Simulation summary

Within r2SCAN+D3(BJ), Rb2SO2F4 [I4/mmm, no. 139] is found to have a volume of the unit cell (18 atoms) of 291.2 Å³.
Ta2SbO7F [Cmmm, no. 65] was studied in r2SCAN, where its volume of the unit cell (22 atoms) equals 264.3 Å³.
Within r2SCAN+SOC, platinum is found to have a volume of the unit cell (4 atoms) of 61.19 Å³.
Within r2SCAN, CdHgZnTe3 [Imm2] is found to have a volume of the unit cell of 396.0 Å³ and a number of formula units Z of 2.
ScInN2 [C2/m] was studied in LDA, where its volume of the unit cell equals 279.1 Å³, its number of formula units Z equals 6 and its volume per atom equals 11.63 Å³.
Within rev-vdW-DF2, K4P3Cl3 [Cm, no. 8] (remark: doubtful: it relaxed to a cell whose proportions differ from the given one's by over 8%) is found to have a volume of the unit cell of 712.0 Å³, a number of atoms in the cell of 20 and a volume per atom of 35.60 Å³.
GaV2O5 [C2/c] was studied in r2SCAN+U, where its volume of the unit cell equals 379.5 Å³ and its number of atoms in the cell equals 32.
Gd2SeP [R-3m, no. 166] was studied in PET-OMat-S (machine-learned potential), where its volume of the unit cell (hexagonal axes) equals 291.9 Å³ and its number of formula units Z equals 3.
Within LDA, AgLaNCl [R3m, no. 160] is found to have a volume of the unit cell (hexagonal axes) of 230.5 Å³ and a number of atoms in the cell of 12.
Pt2S3 [Cmmm] was studied in r2SCAN+D4, where its volume of the unit cell equals 366.4 Å³ and its number of formula units Z equals 4.
BaCu3Al2 [Cmcm, no. 63] was studied in r2SCAN, where its volume of the unit cell equals 449.8 Å³ and its number of atoms in the cell equals 24.
lithium aluminum selenide [I-42d, no. 122] was studied in rSCAN, where its volume of the unit cell equals 371.2 Å³ and its number of formula units Z equals 4.
ordered Mg0.5Zn0.5O [P-4m2, no. 115] was studied in r2SCAN-L, where its volume of the unit cell (4 atoms) equals 47.48 Å³.
Within PBEsol, CuPAsI [Pmm2, no. 25] is found to have a volume of the unit cell of 81.88 Å³ and a number of formula units Z of 1.
ZrTiWSi2 [Cmmm, no. 65] was studied in OFR2, where its volume of the unit cell (20 atoms) equals 314.6 Å³.
Within optB88-vdW, Ca2CuPtN [P4/mmm] is found to have a volume of the unit cell of 88.98 Å³ and a number of formula units Z of 1.
ordered Sr0.5Ca0.5MnO3 [Pmn21, no. 31] was studied in r2SCAN, where its volume of the unit cell (20 atoms) equals 212.0 Å³.
Within r2SCAN, ScNb6Sn6 [P6/mmm, no. 191] is found to have a volume of the unit cell of 275.6 Å³, a number of formula units Z of 1 and a volume per atom of 21.20 Å³.
Ba3Te2O7 [C2/c, no. 15] was studied in PBE0, where its volume of the unit cell equals 868.8 Å³ and its number of atoms in the cell equals 48.
Within PBEsol, ScInGaAlO6 [R3, no. 146] is found to have a volume of the unit cell (hexagonal axes, Z = 3) of 309.9 Å³.
Within PBEsol, ZrV2N3 [P-3m1, no. 164] is found to have a volume of the unit cell (6 atoms) of 57.25 Å³.
LiCo2Si [Fm-3m, no. 225] was studied in mBEEF, where its volume of the unit cell equals 155.0 Å³ and its number of atoms in the cell equals 16.
Within SG4, platinum digermanide [Pnnm, no. 58] is found to have a volume of the unit cell of 103.7 Å³ and a number of formula units Z of 2.
Hf3SnC [Pm-3m] was studied in PBEsol, where its volume of the unit cell (5 atoms) equals 89.36 Å³.
Within r2SCAN, L21 TbPd2Sn is found to have a volume of the unit cell (16 atoms) of 308.3 Å³ and a volume per atom of 19.27 Å³.
Sr2CdAs2 [Cmc21] was studied in r2SCAN+rVV10, where its volume of the unit cell (Z = 4) equals 570.2 Å³.
PZO [Amm2, no. 38] was studied in PBE, where its volume of the unit cell (10 atoms) equals 150.0 Å³.
C13H13NO2S [P21] was studied in r2SCAN+rVV10, where its volume of the unit cell equals 566.4 Å³ and its number of formula units Z equals 2.
Within PBE, half-Heusler ScPdBi is found to have a volume of the unit cell of 276.8 Å³ and a number of formula units Z of 4.
hexagonal graphite (carbon) was studied in optB88-vdW, where its volume of the unit cell (4 atoms) equals 35.19 Å³.
Within HISS, FePt2Cd [P4/mmm, no. 123] is found to have a volume of the unit cell of 63.13 Å³ and a number of atoms in the cell of 4.
cubic double perovskite Sr2AlSbO6 was studied in PBE+D4, where its volume of the unit cell equals 487.4 Å³ and its number of atoms in the cell equals 40.